First-principles data

| formula | space group | system | functional | remark | result |
|---|---|---|---|---|---|
| Ca2Cu4Ga3Ge | P-4m2 | - | r²SCAN | - | absorptive part of the interband relative permittivity at 0.5 eV 83; absorptive part of the interband relative permittivity at 0.75 eV 69; absorptive part of the interband relative permittivity at 1 eV 33; absorptive part of the interband relative permittivity at 1.25 eV 27; absorptive part of the interband relative permittivity at 1.5 eV 26; absorptive part of the interband relative permittivity at 2 eV 13 |
| CsRbSrCaAs2 | Pmm2 | - | HSE | doubtful: it includes the strain energy of another functional's geometry | mixing energy relative to Rb2SrCaAs2 and Cs2SrCaAs2 in the P-4m2 structure 2.741 meV per atom |
| A-type lanthanum(III) oxide | - | Y(La)–O(i) | PBE0 | - | E_b (positive means attraction) for (Y(La)-O(i))⁰ from Y(La)⁰ + O(i)⁰ 0.24 eV; E_b (positive means attraction) for (Y(La)-O(i))²⁻ from Y(La)⁰ + O(i)²⁻ 0.20 eV |
| Ca3BBiO3 | P6_3/mmc | - | AM05 | - | direction-averaged optical dielectric constant 6.152; n_avg (long-wavelength limit, mean over directions) 2.480; refractive index difference n_e − n_o -0.170 |
| CaLaPd2Pt6B2 | P6/mmm | - | r²SCAN | - | bandgap calculated with spin–orbit coupling (SOC) 0.00 eV |
| R-3c InF3(01-12) covered by Pbam Ru5Si3(010), fit 2 | - | - | r2SCAN+rVV10 | - | minimum distance across the interface d_min 1.71 Å; interfacial dipole energy -0.591 eV |
| CoRh12Pt3 | P4/mmm | - | r²SCAN | - | volume 13.9 Å³/atom |
| La3ZnO | Cmcm | - | r2SCAN+rVV10 | - | avg. Bader vol. (La) 26.8 Å³; avg. Bader vol. (Zn) 30.4 Å³; avg. Bader vol. (O) 13.1 Å³ |
| Na4Ce3YS8 | R-3m | - | r²SCAN | - | magnetic moment 0.19 μB per atom |
| KInBr3 | P-3 | Se(Br), Wyckoff site 6g, x = 0.09, y = 0.39, z = 0.12 | r2SCAN+rVV10 with HSE06 band edges | - | PL FWHM (300 K, electron capture, initial charge 0) 0.46 eV |
| ZnSn2As3 | Cc | - | r2SCAN+rVV10 | - | DOS(E_F) 0.34 per eV per atom |
| SrPb3I2Br6 | C2/m | - | r2SCAN+rVV10 | - | distance between the nearest lead and bromine atoms 3.03 Å; distance between the nearest strontium and bromine atoms 3.03 Å; distance between the nearest lead and iodine atoms 3.19 Å |